Computed values

r2SCAN run on SnNi5B in P4/mmm, tetragonal finished: states at the Fermi level per eV per atom of its element (Ni 3d) = 0.78, states at the Fermi level per eV per atom of its element (Sn 5s) = 0.092, states at the Fermi level per eV per atom of its element (Sn 5p) = 0.14, states at the Fermi level per eV per atom of its element (B 2p) = 0.23
r2SCAN run on ZnPt4Ca2Ge3 in P-4m2, tetragonal finished: states at the Fermi level per eV per atom of its element (Ca 3d) = 0.38, states at the Fermi level per eV per atom of its element (Pt 5d) = 0.42, states at the Fermi level per eV per atom of its element (Zn 3d) = 0.012, states at the Fermi level per eV per atom of its element (Ge 4s) = 0.046, states at the Fermi level per eV per atom of its element (Ge 4p) = 0.54
r2SCAN+U run on IrFeMgO6 in P-31c, trigonal finished: states at the Fermi level per eV per atom of its element (Fe 3d) = 0.065, states at the Fermi level per eV per atom of its element (Ir 5d) = 0.77, states at the Fermi level per eV per atom of its element (O 2p) = 0.27
r2SCAN run on SnIn3La4 in I4/mmm, tetragonal finished: states at the Fermi level per eV per atom of its element (La 5d) = 0.38, states at the Fermi level per eV per atom of its element (La 4f) = 0.097, states at the Fermi level per eV per atom of its element (In 5s) = 0.067, states at the Fermi level per eV per atom of its element (In 5p) = 0.28, states at the Fermi level per eV per atom of its element (Sn 5s) = 0.060, states at the Fermi level per eV per atom of its element (Sn 5p) = 0.32
r2SCAN run on AuCa2Sr3 in Immm, orthorhombic finished: states at the Fermi level per eV per atom of its element (Sr 4d) = 0.67, states at the Fermi level per eV per atom of its element (Ca 3d) = 0.67, states at the Fermi level per eV per atom of its element (Au 5d) = 0.022
r2SCAN+rVV10 run on SrSbSe2F in P4/nmm, tetragonal finished: states at the Fermi level per eV per atom of its element (Sr 4d) = 0.00, states at the Fermi level per eV per atom of its element (Sb 5s) = 0.002, states at the Fermi level per eV per atom of its element (Sb 5p) = 0.013, states at the Fermi level per eV per atom of its element (Se 4p) = 0.004, states at the Fermi level per eV per atom of its element (F 2p) = 0.00
r2SCAN run on AuPdZrSc in Pmm2, orthorhombic finished: states at the Fermi level per eV per atom of its element (Sc 3d) = 0.77, states at the Fermi level per eV per atom of its element (Zr 4d) = 1.10, states at the Fermi level per eV per atom of its element (Pd 4d) = 0.21, states at the Fermi level per eV per atom of its element (Au 5d) = 0.10
r2SCAN run on Sr2Rh5Si4 in Fmmm finished: states at the Fermi level per eV per atom of its element (Sr 4d) = 0.36, states at the Fermi level per eV per atom of its element (Rh 4d) = 0.43, states at the Fermi level per eV per atom of its element (Si 3p) = 0.37
r2SCAN run on Gd3Ni6Si2 in Im-3m finished: states at the Fermi level per eV per atom of its element (Gd 5d) = 0.24, states at the Fermi level per eV per atom of its element (Gd 4f) = 0.017, states at the Fermi level per eV per atom of its element (Ni 3d) = 0.29, states at the Fermi level per eV per atom of its element (Si 3p) = 0.29
r2SCAN run on In9Au4Ca11 in Cmmm, orthorhombic finished: states at the Fermi level per eV per atom of its element (Ca 3d) = 0.37, states at the Fermi level per eV per atom of its element (Au 5d) = 0.038, states at the Fermi level per eV per atom of its element (In 5s) = 0.033, states at the Fermi level per eV per atom of its element (In 5p) = 0.47
r2SCAN run on PtNiSc2 in P4/mmm, tetragonal finished: states at the Fermi level per eV per atom of its element (Sc 3d) = 0.52, states at the Fermi level per eV per atom of its element (Ni 3d) = 0.49, states at the Fermi level per eV per atom of its element (Pt 5d) = 0.22
r2SCAN run on Mg2CuBaS4 in Cmcm, orthorhombic finished: states at the Fermi level per eV per atom of its element (Ba 5d) = 0.11, states at the Fermi level per eV per atom of its element (Cu 3d) = 1.15, states at the Fermi level per eV per atom of its element (S 3p) = 0.68
r2SCAN run on Ru3SrO12 in R3c, rhombohedral finished: states at the Fermi level per eV per atom of its element (Sr 4d) = 0.10, states at the Fermi level per eV per atom of its element (Ru 4d) = 1.23, states at the Fermi level per eV per atom of its element (O 2p) = 0.50
r2SCAN run on ZnAu5Mg in P4/mmm, tetragonal finished: states at the Fermi level per eV per atom of its element (Au 5d) = 0.083, states at the Fermi level per eV per atom of its element (Zn 3d) = 0.013
r2SCAN run on AlMn3 in Pmmm, orthorhombic finished: states at the Fermi level per eV per atom of its element (Mn 3d) = 0.47, states at the Fermi level per eV per atom of its element (Al 3p) = 0.19
r2SCAN+rVV10 run on ZnNiCaSr in R3m, rhombohedral finished: states at the Fermi level per eV per atom of its element (Sr 4d) = 0.59, states at the Fermi level per eV per atom of its element (Ca 3d) = 0.40, states at the Fermi level per eV per atom of its element (Ni 3d) = 0.38, states at the Fermi level per eV per atom of its element (Zn 3d) = 0.009
r2SCAN run on Ga2Mg3La2 in C2/m, monoclinic finished: states at the Fermi level per eV per atom of its element (La 5d) = 1.03, states at the Fermi level per eV per atom of its element (La 4f) = 0.074, states at the Fermi level per eV per atom of its element (Ga 4s) = 0.033, states at the Fermi level per eV per atom of its element (Ga 4p) = 0.33
r2SCAN run on Ir3RhLa6 in P21/m, monoclinic finished: states at the Fermi level per eV per atom of its element (La 5d) = 0.55, states at the Fermi level per eV per atom of its element (La 4f) = 0.051, states at the Fermi level per eV per atom of its element (Rh 4d) = 0.18, states at the Fermi level per eV per atom of its element (Ir 5d) = 0.10
r2SCAN run on CuAu8Sn2 in Immm finished: states at the Fermi level per eV per atom of its element (Cu 3d) = 0.10, states at the Fermi level per eV per atom of its element (Au 5d) = 0.088, states at the Fermi level per eV per atom of its element (Sn 5s) = 0.12, states at the Fermi level per eV per atom of its element (Sn 5p) = 0.46
r2SCAN run on Mg5Zn3In3 in P1 finished: states at the Fermi level per eV per atom of its element (Zn 3d) = 0.006, states at the Fermi level per eV per atom of its element (In 5s) = 0.083, states at the Fermi level per eV per atom of its element (In 5p) = 0.45
r2SCAN+rVV10 run on RuCa3 in Cmcm, orthorhombic finished: states at the Fermi level per eV per atom of its element (Ca 3d) = 0.34, states at the Fermi level per eV per atom of its element (Ru 4d) = 0.51
r2SCAN run on NiCrTa in Amm2, orthorhombic finished: states at the Fermi level per eV per atom of its element (Ta 5d) = 0.95, states at the Fermi level per eV per atom of its element (Cr 3d) = 0.80, states at the Fermi level per eV per atom of its element (Ni 3d) = 0.70
r2SCAN run on FeMoBaP2 in I-4m2, tetragonal finished: states at the Fermi level per eV per atom of its element (Ba 5d) = 0.19, states at the Fermi level per eV per atom of its element (Mo 4d) = 0.70, states at the Fermi level per eV per atom of its element (Fe 3d) = 0.56, states at the Fermi level per eV per atom of its element (P 3p) = 0.13
r2SCAN run on Ir4Fe3 in I4/mmm, tetragonal finished: states at the Fermi level per eV per atom of its element (Fe 3d) = 0.52, states at the Fermi level per eV per atom of its element (Ir 5d) = 0.96